First-principles data

Formula, Symmetry, Theory, Remark, Result
Re(0001)/β-gallia-structured Ga2O3(010), -, r2SCAN+rVV10, this method failed a lab check: a work of adhesion's change between two substrates, work of separation (WoS) 2.40 J m⁻²; work of adhesion (capped at twice the metal surface energy) 2.40 J m⁻²; angle of contact 105 °
KF·4H2O, P21/c, HSE, -, ion-clamped dielectric constant 1.85; refractive index 1.36; birefringence 0.001; reflectance R (hν < E_g) 0.023; α_e 7.57 Å³ per formula unit
PaFrCl6, R-3m, r2SCAN+rVV10, -, splitting of the top two valence bands 0.00 eV
InI2, Pnna, r2SCAN+rVV10 and r2SCAN, -, strongest infrared line wavenumber 174 cm-1; integrated intensity of the strongest infrared absorption band 47.9 km/mol; sum of infrared (IR) band intensities 261 km/mol; maximum polar LO phonon wavenumber 198 cm-1